{"compound": "TbRu2Si2", "space_group": "I4/mmm", "method": "r²SCAN", "plasma frequency [eV]": 4.81, "rms Fermi velocity [×10⁵ m/s]": 5.99, "resistivity times mean free path [×10⁻¹⁶ Ω m²]": 13.3, "lowest plasma frequency [eV]": 4.25, "highest plasma frequency [eV]": 5.75, "resistivity times mean free path along best axis [×10⁻¹⁶ Ω m²]": 9.66}
{"compound": "AsBeGeP", "space_group": "I212121, No. 24", "method": "GW (G₀W₀@r²SCAN)", "computed least direct gap [eV]": 1.94, "quasiparticle weight at valence top": 0.78, "quasiparticle weight at conduction bottom": 0.79, "computed band gap with spin-orbit coupling [eV]": 1.56, "computed least direct gap with spin-orbit coupling [eV]": 1.88}
{"compound": "As4Cd3Rb2Sn", "space_group": "Cm, No. 8", "method": "r²SCAN+rVV10", "bulk modulus [GPa]": 35}
{"compound": "As3Ca3La", "space_group": "R3c, No. 161", "method": "r²SCAN", "net moment [μB per atom]": 0.00}
{"compound": "amorphous Fe0.76Si0.09B0.15", "method": "r²SCAN", "remark": "a learned potential made the glass", "density [g/cm³]": 7.109, "mean coordination": 12.105, "mean bond length [Å]": 2.485, "formation energy [eV/atom]": -0.017}
{"compound": "Ag3Au2Ca4", "space_group": "P-3m1, No. 164", "method": "r²SCAN", "states at the Fermi level [per eV per atom]": 0.44}
{"compound": "BiCoO5Pa", "space_group": "C2/c, No. 15", "method": "r²SCAN+U", "electron density of states mass [m_e]": 3.8, "effective density of conduction states at 300 K [per cm³]": 1.9e+20, "distance to the next conduction band of its spin [eV]": 0.10, "hole mass [m_e]": 15, "hole density of states mass [m_e]": 11, "effective density of valence states at 300 K [per cm³]": 9e+20}
{"compound": "Cl6PbTl2V", "space_group": "P-1, No. 2", "method": "HSE", "sizes of the largest moments within atomic spheres (V) [μB]": 2.49}
{"compound": "Ag2GeLa2Si", "space_group": "P3m1, No. 156", "method": "r²SCAN", "colour CIELAB (L*)": 74, "colour CIELAB (a*)": 5, "colour CIELAB (b*)": 2, "colour CIELAB (C*)": 5}
{"compound": "ClHYb", "space_group": "P4/nmm, No. 129", "method": "r²SCAN", "isochoric specific heat at 298 K [J/(g K)]": 0.254}
{"compound": "C4Cl3CoO4Pb", "space_group": "R3, No. 146", "system": "on the lattice of C4Cl3CoO4Sn", "method": "HSE06+BSE", "energy of the lowest bright exciton [eV]": 2.454}
{"compound": "O6P2Yb", "space_group": "Cc, No. 9", "method": "r²SCAN", "electrons per atom (filled shells, Yb 5d)": 0.7, "band centre from the valence band top (filled shells, Yb 5d) [eV]": -8.81, "electrons per atom (filled shells, Yb 4f)": 13.9, "band centre from the valence band top (filled shells, Yb 4f) [eV]": -0.09, "electrons per atom (filled shells, P 3p)": 0.8, "band centre from the valence band top (filled shells, P 3p) [eV]": -10.09}